{"formula": "SnNb(PO4)3", "sg": "R3c", "xc": "r2SCAN", "remark": "has imaginary modes; without LO-TO splitting", "maximum zone-center phonon frequency (no LO-TO splitting) [1/cm]": 1288}
{"formula": "GeSeBr2", "sg": "Pnna", "xc": "r²SCAN+rVV10", "Ge-site V_zz [×10²¹ V/m²]": -4.15, "Ge-site field-gradient asymmetry parameter": 0.70, "magnitude of the Ge quadrupole coupling constant [MHz]": 19.7, "highest Ge NQR frequency [MHz]": 3.14, "Se-site V_zz [×10²¹ V/m²]": -48.5, "Se-site field-gradient asymmetry parameter": 0.33}
{"formula": "cubic TaPtAl", "sg": "F-43m, no. 216", "case": "neutral Al_Pt defect, supercell of 24 atoms", "xc": "TASK", "net μ_spin per cell [Bohr magnetons]": 2.995, "maximum spin magnetic moment on a single atom [Bohr magnetons]": 0.552}
{"formula": "trigonal SrZn2Sb2", "sg": "P-3m1, no. 164", "xc": "r²SCAN with spin–orbit coupling", "remark": "The undoped crystal's own electrons and holes change the coefficient by 10 μV/K or more up to 10²⁰ per cm³ at 300 K, up to 10²⁰ at 600 K and up to 10²⁰ at 900 K, and the second set's often at heavier doping and lower temperature too. Those values, of which some even have their sign reversed, hang on the overlap, and on giving electrons and holes the same relaxation time. r2SCAN can close a real gap. HSE06 gives these bands a gap of 0.13 eV", "intrinsic S at 300 K [uV/K]": -36, "intrinsic S at 600 K [uV/K]": -40, "intrinsic S at 900 K [uV/K]": -44}
{"formula": "orthorhombic Ni2(O3)(SO4)", "sg": "Pmn21, no. 31", "xc": "r²SCAN+U", "energy above the ground-state hull [meV atom⁻¹]": 243, "theoretical density [g/cm³]": 4.20}
{"formula": "orthorhombic La6Cu5Au", "sg": "Immm, no. 71", "xc": "r2SCAN", "plasma frequency ω_p [eV]": 4.55, "root-mean-square Fermi velocity [×10⁵ m/s]": 5.46, "ρλ [×10⁻¹⁶ Ω m²]": 13.6, "minimum unscreened plasma frequency [eV]": 4.41, "largest principal value of ω_p [eV]": 4.77, "resistivity–mean free path product along the best axis [×10⁻¹⁶ Ω m²]": 12.4}
{"formula": "monoclinic Sr2RhF7", "sg": "P21/c, no. 14", "xc": "r2SCAN", "single-crystal elastic constant C44 [GPa]": 30.2, "single-crystal elastic constant C55 [GPa]": 40.1, "single-crystal elastic constant C66 [GPa]": 25.3, "single-crystal elastic constant C15 [GPa]": 6.3, "single-crystal elastic constant C25 [GPa]": 3.8, "single-crystal elastic constant C35 [GPa]": -4.0}
{"formula": "trigonal YSc3Zn8", "sg": "P3m1, no. 156", "case": "neutral Zn_Sc defect (next to 3 Sc, 1 Y and 12 Zn), supercell of 36 atoms", "xc": "r2SCAN", "density of states within about 0.4 eV of the Fermi energy [states/eV per atom]": 0.632}